Sr2CoWO6 (P-1), (001) surface, ending in half a plane of Co over O, from the bulk band edges
functional: r2SCAN+U
E_vac − E_VBM: 4.4 eV

EuGdCuS3 (#63)
functional: r2SCAN
formation enthalpy: -1.9 eV atom⁻¹